- silver bismuth sulphide (R-3m): r²SCAN unit cell volume (hexagonal axes, Z = 3) 267.0 Å³
- cubic cadmium monosulfide (F-43m): PBEsol cell volume V (Z = 4) 198.4 Å³
- Cu3NbO2S2 (Cmm2): r²SCAN cell volume V (Z = 2) 303.1 Å³
- silver hydrogen difluoride (P-6m2): r²SCAN unit cell volume (Z = 1) 52.28 Å³, volume per atom 13.07 Å³